## AlNi2SbZr2 (space group I-42d)
r2SCAN meta-GGA results
modulus of elasticity in shear: 81.3 GPa
elastic modulus: 202 GPa
Poisson's ratio: 0.25
volumetric mass density: 6.82 g/cm3
hydrostatic bulk modulus: 133 GPa
universal elastic anisotropy index: 0.06

## NbV4B6 (space group Cmmm)
r2SCAN meta-GGA results
modulus of elasticity in shear: 240 GPa
elastic modulus: 564 GPa
Poisson's ratio: 0.17
volumetric mass density: 6.01 g/cm3
hydrostatic bulk modulus: 288 GPa
universal elastic anisotropy index: 0.11